First-principles data

BaZnAs<sub>2</sub> (barium zinc arsenide) (Cmcm)
functional: r2SCAN+rVV10
first-neighbor distance r(Zn–As): 2.52 angstrom
first-neighbor distance r(Ba–As): 3.31 angstrom

OsKCl<sub>2</sub>F<sub>6</sub> (Pmmn)
functional: r2SCAN+rVV10
first-neighbor distance r(Os–F): 1.88 angstrom
Cl–Cl nearest-neighbor distance: 2.00 angstrom
first-neighbor distance r(K–F): 2.53 angstrom

Sr<sub>2</sub>As<sub>3</sub> (strontium arsenide) (Pnna)
functional: r2SCAN+rVV10
As–As nearest-neighbor distance: 2.47 angstrom
first-neighbor distance r(Sr–As): 3.11 angstrom

Li2NbO2N (C2/c)
functional: DFT (r2SCAN)
first-neighbor distance r(Nb–N): 1.95 angstrom
first-neighbor distance r(Nb–O): 1.99 angstrom
first-neighbor distance r(Li–O): 2.01 angstrom